DFT results

Ga2In2SiTe4 (C2) by r2SCAN+rVV10 => unit-cell volume 560.7 Å³, number of formula units Z 2
Cd4S3Te (R3m) by r2SCAN+rVV10 => cell volume V (hexagonal axes) 653.0 Å³, number of atoms in the cell 24
AgAlIn4Se8 (P-42m) by DFT-PBEsol => volume of the conventional unit cell (14 atoms) 381.8 Å³, volume per atom 27.27 Å³
AsMoP2Ta2 (Amm2) by PET-MAD-S 1.6 (machine-learned potential) => unit cell volume 190.4 Å³, number of atoms in the cell 12
Co2Ge2Zr (I4/mmm) by DFT-r2SCAN => cell volume V (10 atoms) 143.6 Å³
AuClCs3I2Rb (Pm) by SevenNet-l3i5 (machine-learned potential) => unit cell volume (Z = 1) 411.0 Å³
AgIn (P6/mmm) by PET-OMat-S (machine-learned potential) => cell volume (Z = 3) 141.5 Å³
Cl3MoS2 (P21/c) by r2SCAN+U+rVV10 => volume of the unit cell (Z = 4) 533.0 Å³, volume per atom 22.21 Å³
SrHfTa2O8 (P2/c) by DFT-HSE06 => cell volume V (24 atoms) 313.9 Å³
PdNiZn2 (Pmmm) by DFT-PBE => unit cell volume 53.13 Å³, number of atoms in the cell 4
HgMgTe4Zn2 (P-4m2) by PBE+D3 => unit cell volume 247.5 Å³, number of formula units Z 1
Al6O24Pb2Si6Sn (P3) by DFT-r2SCAN => unit cell volume 588.1 Å³, number of formula units Z 1
SrTe2Tl2 (R-3m) by r2SCAN+rVV10 => conventional cell volume (hexagonal axes) 540.5 Å³, number of formula units Z 3
Fe3Ni (Immm) by PET-OMat-S (machine-learned potential) => unit cell volume 92.38 Å³, number of atoms in the cell 8
CoNb (Pm-3m) by DFT-PBEsol => unit-cell volume (2 atoms) 27.95 Å³
GeTeO4 (Cmmm) by MACE-MPA-0+D3(BJ) (machine-learned potential) => cell volume V (Z = 2) 144.5 Å³